First-principles data

DFT-LDA run on RhRuMgSi(110) (space group F4̄3m), d_slab = 10.5 Å finished: DOS within ~0.2 eV of EF = 0.535 states/eV per atom
r²SCAN run on Y₃AsTe₂ (space group P3̄m1) finished: DOS within ~0.2 eV of EF = 0.445 states/eV per atom
PBEsol+SOC run on hexagonal close-packed rhodium, under 8 GPa pressure finished: DOS within ~0.2 eV of EF = 1.589 states/eV per atom
DFT-LDA run on MnRhCoGe (space group F-43m), -2% uniaxial strain along [111] finished: DOS within ~0.2 eV of EF = 0.400 states/eV per atom, ⟨vF⟩ = 4.456 10⁵ m/s, spin polarization near the Fermi level = 26.83 %, maximum local spin moment = 3.239 Bohr magnetons, MAE (positive for easy axis) = -0.025 meV/atom, MAE density (easy axis if positive) = -0.330 MJ/m³
r2SCAN+SOC run on Zn₃Ga₂RuLu₃ (space group P6̄2m), constrained to the Sc₃RuGa₂Zn₃ lattice finished: DOS within ~0.2 eV of EF = 0.799 states/eV per atom
DFT-LDA run on PbHgAg₂S₂TeSe (space group P1) finished: DOS within ~0.2 eV of EF = 0.231 states/eV per atom
SCAN+rVV10 run on Ga6Sn (space group P4/nbm), (101) surface, 9.4 Å film finished: DOS within ~0.2 eV of EF = 0.409 states/eV per atom
DFT-LDA run on Cu₂Rh (space group Cmcm), constrained to the NiCu₂ lattice finished: DOS within ~0.2 eV of EF = 0.925 states/eV per atom